monoclinic Ni₂ZnNb₂O₈ (C2/c) by DFT (r2SCAN) => magnetic moment per formula unit 0.00 μB
rhombohedral Sc₂TeSe (R3m) by DFT (r2SCAN) => magnetic moment per formula unit 0.00 μB
orthorhombic Al₃VO₄Cl₄ (Fmm2) by rev-vdW-DF2+U (remark: another spin order may be lower) => magnetic moment per formula unit 2.00 μB
tetragonal CaCdTe₂ (P-42₁m) by DFT (r2SCAN) => magnetic moment per formula unit 0.00 μB
In4O5(NO3)2 (P2/c) by rev-vdW-DF2 => magnetic moment per formula unit 0.00 μB
Fe3Pd5 (Cmmm) by DFT (PBEsol) => magnetic moment per formula unit 10.73 μB
hexagonal Ti₄GaC₂ (P6₃/mmc) by DFT (r2SCAN) => magnetic moment per formula unit 0.00 μB
orthorhombic GeMo₂N₄ (Pnma) by DFT (r2SCAN) => magnetic moment per formula unit 0.00 μB
orthorhombic GaCl (Pnma) by r2SCAN+rVV10 => magnetic moment per formula unit 0.00 μB
hexagonal Ta₃Bi₅ (P6/mmm) by r2SCAN+rVV10 => magnetic moment per formula unit 0.00 μB
orthorhombic Ba₃NbF₁₀ (Cmcm) by DFT (r2SCAN) => magnetic moment per formula unit 1.00 μB
hexagonal Ta₄Nb₄Ge₃C₆ (P-6m2) by DFT (r2SCAN) => magnetic moment per formula unit 0.00 μB
orthorhombic LiSbCr₄O₈ (Imm2) by DFT (r2SCAN) => magnetic moment per formula unit 0.00 μB
PbThI6 (P312) by rev-vdW-DF2 => magnetic moment per formula unit 0.00 μB
PtCuInSn (P3m1) by DFT (PBEsol) => magnetic moment per formula unit 0.00 μB
cubic Ti₄ON₃ (Pm-3m) by DFT (r2SCAN) => magnetic moment per formula unit 0.00 μB
orthorhombic Rb₂LiVS₄ (Fddd) by DFT (r2SCAN) => magnetic moment per formula unit 0.00 μB
monoclinic Cs₂Cd₂O₃ (P2₁/c) by r2SCANh => magnetic moment per formula unit 0.00 μB
tetragonal Ba₅As₃O (I4/mcm) by r2SCAN+rVV10 => magnetic moment per formula unit 0.00 μB
orthorhombic HfIr (Cmcm) by DFT (PBE) => magnetic moment per formula unit 0.00 μB
Mn2AgSnS4 (I-42m) by vdW-DF-C09 => magnetic moment per formula unit 0.00 μB
monoclinic Y₄Cu₃AuO₁₂ (Pm) by DFT (r2SCAN) => magnetic moment per formula unit 0.00 μB
tetragonal CaRu₂P₂ (I4/mmm) by DFT (r2SCAN) => magnetic moment per formula unit 0.00 μB
triclinic C₁₄H₂₀MnN₂O₁₀ (P-1) by rVV10 => magnetic moment per formula unit 5.00 μB